- La3Pt4Zn4 in #71: anisotropic Eliashberg theory in r²SCAN anisotropic Eliashberg T_c (r2SCAN) 0.5 K
- Li2SrGe2 in I4/mmm: anisotropic Eliashberg theory in r²SCAN anisotropic Eliashberg T_c (r2SCAN) 0.0 K
- Al2SrZn2 in #139: anisotropic Eliashberg theory in r²SCAN anisotropic Eliashberg T_c (r2SCAN) 0.0 K